r2SCAN run on amorphous CuWTa (atomic ratio Cu:W:Ta = 73:14:13) (remark: a learned potential made the glass) finished: mass per unit volume = 11.960 g/cm3, mean coordination = 12.293, mean nearest-neighbour bond distance = 2.649 Å, energy of formation from the elements = 0.206 eV atom⁻¹